Calculated properties

crystal	space group	theory	remark	E_mix (ref. LaAlSe2 and LaAlS2, both P21/m) [meV/atom]
La2Al2SeS3	#6	r²SCAN	doubtful: the cell and its end members may not have kept one structure	14.70